First-principles data

Calculations on CsCl-type TaW with DFT-r2SCAN yield an E_above_hull of 9 meV/atom, an E_coh per atom of 8.06 eV per atom, a total DOS at the Fermi energy of 0.78 per eV per atom, an unrenormalized Sommerfeld coefficient γ_0 of 3.68 mJ/(mol K²), a mass per unit volume of 18.03 g cm⁻³ and a spin-orbit-corrected formation energy per atom of -0.096 eV per atom.

Calculations on monoclinic PdV2Se4S2 (C2/m, monoclinic) with r2SCAN+rVV10 yield an E_above_hull of 87 meV/atom, an E_coh per atom of 4.15 eV per atom, a total DOS at the Fermi energy of 0.24 per eV per atom, an unrenormalized Sommerfeld coefficient γ_0 of 5.04 mJ/(mol K²) and a mass per unit volume of 5.63 g cm⁻³.